DFT-PBEsol gives ScAu4Zn3 in P4/mmm, #123 a cell volume of 129.6 Å³, a number of formula units Z of 1 and a volume per atom of 16.20 Å³.
DFT-r2SCAN predicts that Co3Pt2O7 in P-3c1, #165 has a cell volume of 705.6 Å³ and a number of atoms in the cell of 72.
PET-OMAD-S (machine-learned potential) predicts that MgCdHgTe3 in Cm, #8 has a cell volume of 408.6 Å³ and a number of formula units Z of 2.
DFT-r2SCAN gives Ti3CO3 in P21/m, #11 a cell volume of 149.0 Å³ and a number of formula units Z of 2.
PET-MAD-S 1.6 (machine-learned potential) predicts that TiZn in P4/mmm, #123 has a cell volume (2 atoms) of 30.35 Å³.
DFT-r2SCAN gives Ca3AsN in Cmcm, #63 a cell volume (20 atoms) of 435.2 Å³ and a volume per atom of 21.76 Å³.
DFT-PBEsol predicts that TaNbPt10 in C2/m, #12 has a cell volume of 367.1 Å³, a number of formula units Z of 2 and a volume per atom of 15.29 Å³.
DFT-PBEsol gives Sc3InN4 in P4/mmm a cell volume of 92.53 Å³, a number of formula units Z of 1 and a volume per atom of 11.57 Å³.
HSE03 predicts that ScSn2N3 in P-3m1, #164 has a cell volume of 78.85 Å³, a number of atoms in the cell of 6 and a volume per atom of 13.14 Å³.
MACE-MPA-0 (machine-learned potential) gives FeCoB2 in Pmn21 a cell volume (Z = 2) of 61.77 Å³.
DFT-r2SCAN gives Cu2Ni2Fe5O12 in C2/m a cell volume (Z = 4) of 857.6 Å³ and a volume per atom of 10.21 Å³.
DFT-PBEsol predicts that NbSi3C2Ge2 in Amm2, #38 has a cell volume (16 atoms) of 250.6 Å³.